DFT results

Ba6Ga2O (space group No. 14) by r²SCAN (remark: the magnetic order is undecided) => M_tot 1.09 μB per formula unit
MgTi2VN4 (space group No. 166) by GGA-PBEsol (remark: the magnetic order is undecided) => total spin moment 0.00 μB/formula unit
Na2Ba7Si2S7 (space group P21/m) by r2SCANh => net moment 0.00 μB/formula unit
Na2CaBe2F8 (space group C2/c) by r2SCAN0 => total spin moment 0.00 μB/formula unit
FeVF6 (space group No. 225) by r2SCAN+U => total spin moment 3.00 μB/formula unit
padmaite (BiPdSe) by r²SCAN => magnetic moment 0.00 μB/formula unit
Zn3MnS4 (space group No. 156) by r2SCAN+U => M_tot 0.00 μB per formula unit
Cs3SrBiZrTe3 (space group P-1) by r²SCAN => magnetic moment per formula unit 0.00 μB
Zr3TiNi2 (space group No. 42) by GGA-PBE => total magnetic moment 0.00 μB per formula unit
Mo2Mn3Fe (space group No. 194) by r²SCAN => magnetic moment per formula unit 0.70 μB
Sc2ZrFe6 (space group No. 141) by r²SCAN => total spin moment 10.32 μB/formula unit
LiTc (space group P-6m2) by r²SCAN => magnetic moment 0.00 μB/formula unit